Simulation summary

crystal  symmetry  method  remark  result  measured
non-crystalline Ge0.25Sb0.05Te0.53S0.17  -  r2SCAN+rVV10  a learned potential made the glass  density 4.94 g/cm³  -
non-crystalline Zn0.33Ga0.31Sn0.24In0.12O1.45  -  r2SCAN+rVV10  a learned potential made the glass  density 5.940 g/cm³; Young's modulus 111.136 GPa; mean coordination of the cations 4.916; mean bond length 2.008 Å; formation energy -1.780 eV/atom  -
GeS2F12  Pnnm  optB86b-vdW  -  density 2.86 g/cm³; energy above competing phases -50 meV/atom  -
SrZnNiO3  C2/m  r2SCAN+U  -  density 6.08 g/cm³; energy above competing phases 113 meV/atom  -
La3Au4  R-3  DFT-r2SCAN  -  density 11.11 g/cm³; energy above competing phases -12 meV/atom; cohesive energy 4.54 eV/atom; states at Fermi level 0.72 per eV per atom  -
Mg2Al2Se3S2  P-3m1  rev-vdW-DF2  -  density 3.36 g/cm³; energy above competing phases 4 meV/atom  -
MoRe  P42/mmc  DFT-r2SCAN  -  density 15.32 g/cm³; energy above competing phases 35 meV/atom; cohesive energy 6.57 eV/atom; states at Fermi level 0.91 per eV per atom  -
Y2Ge  P-62m  DFT-r2SCAN  -  density 5.36 g/cm³; energy above competing phases 38 meV/atom; cohesive energy 4.83 eV/atom; states at Fermi level 0.32 per eV per atom  -
Ti3S4F  P1  r2SCAN+rVV10  -  density 3.61 g/cm³; energy above competing phases 56 meV/atom; cohesive energy 5.44 eV/atom; states at Fermi level 0.42 per eV per atom  -
Li4Bi2Al2Se3S5  P1  DFT-PBEsol  -  density 4.001 g/cm³; mean distance to the nearest neighbour 2.373 Å; lattice constant a 6.553 Å; lattice constant b 7.402 Å; lattice constant c 8.317 Å; mean distance from the Bi site to its 4 nearest neighbours 2.737 Å  -
Sr2NiTeO6  I4/m  r2SCAN+U  -  density 6.12 g/cm³  Sr2NiTeO6 (monoclinic distorted perovskite, C2/m): density = 6.15 g/cm³ (X-ray density, X-ray diffraction)
WNbMo6  Amm2  DFT-r2SCAN  -  density 11.11 g/cm³; mean distance to the nearest neighbour 2.738 Å; lattice constant a 4.478 Å; lattice constant b 6.334 Å; lattice constant c 8.981 Å; mean distance from the W site to its 8 nearest neighbours 2.746 Å  -